Q: What does rVV10 give for GaIBr (space group C2/m) (remark: doubtful: the cell and its end members may not have kept one structure)?
A: The GaI2–GaBr2 mixing energy (C2/m endmembers as reference) is 7.612 meV/atom.